Simulation summary

KLi3Mn4F12 in Im-3 by HSE06 hybrid DFT → calculated energy band gap 5.44 eV
CsV(C2O4)2·6H2O in C2/m by HSE06 hybrid DFT → calculated energy band gap 3.80 eV
Rb2SrZn3F12 in R-3m by HSE06 hybrid DFT → calculated energy band gap 0.00 eV
Ge9C in R3m by HISS → calculated energy band gap 0.00 eV
W4S6TeSe in Cm by DD-RSH-CAM → calculated energy band gap 1.59 eV
K3TbF6 in P2_1/c by HSE06 hybrid DFT (remark: 4f levels left out) → calculated energy band gap 8.69 eV
Ti2PdTe3Se3 in R3 by vdW-DF3-opt2 → calculated energy band gap 0.00 eV
Bi6ZnO4(AsO4)4 in P1 by HSE06 hybrid DFT → calculated energy band gap 4.67 eV